Calculated properties

- RuCr2Sr6O12 (P-1, No. 2): r2SCAN+U effective density of valence states at 300 K 7.8e+19 per cm³, distance to the next valence band of its spin 0.01 eV, distance to the valence top of the other spin 0.48 eV
- EuYAuTe3 (Cmcm): r2SCAN+rVV10 effective density of valence states at 300 K 2.3e+20 per cm³, distance to the next valence band of its spin 0.00 eV, distance to the valence top of the other spin 0.49 eV
- Zn2Fe(PO4)2 (P-1): r2SCAN+U effective density of valence states at 300 K 1.5e+21 per cm³, distance to the next valence band of its spin 1.68 eV, distance to the valence top of the other spin 1.25 eV
- W3CsCl9 (P-3, No. 147): r2SCAN+U+rVV10 effective density of valence states at 300 K 1.2e+20 per cm³, distance to the next valence band of its spin 0.04 eV, distance to the valence top of the other spin 0.01 eV
- PuMgF6 (Fm-3m, No. 225): DFT-r2SCAN effective density of valence states at 300 K 1.6e+21 per cm³, distance to the next valence band of its spin 0.19 eV, distance to the valence top of the other spin 2.45 eV
- AmFeTeO6 (P-31c, No. 163): r2SCAN+U effective density of valence states at 300 K 6.9e+20 per cm³, distance to the next valence band of its spin 0.00 eV, distance to the valence top of the other spin 1.37 eV
- Li2FeVP4O14 (P1, No. 1): r2SCAN+U effective density of valence states at 300 K 4.5e+20 per cm³, distance to the next valence band of its spin 0.17 eV, distance to the valence top of the other spin 1.61 eV
- V2MnBaO8 (C2/m, No. 12): r2SCAN+U effective density of valence states at 300 K 2.1e+20 per cm³, distance to the next valence band of its spin 0.11 eV, distance to the valence top of the other spin 0.00 eV
- N2H8Cu3P4O12F4 (P2_1/c, No. 14): r2SCAN+rVV10 effective density of valence states at 300 K 1.1e+21 per cm³, distance to the next valence band of its spin 0.00 eV
- PuRhSr2O6 (P2_1/c, No. 14): DFT-r2SCAN effective density of valence states at 300 K 9.8e+19 per cm³, distance to the next valence band of its spin 0.00 eV, distance to the valence top of the other spin 0.20 eV